Compound  Symmetry  Method  Remark  Result
EuBeAsF  R-3m  r2SCAN meta-GGA  -  magnetic moment 7.0 μB/formula unit
LaZrSb  I4/mmm  r2SCAN meta-GGA  -  magnetic moment per formula unit 0.00 μB
Co-Pt compound Co8Pt3  C2/m  r²SCAN+rVV10  -  net moment 16.37 μB/formula unit
copper iron rhodium oxide Cu3FeRh4O9  P1  r²SCAN+U  the magnetic order is undecided  magnetic moment 5.00 μB per formula unit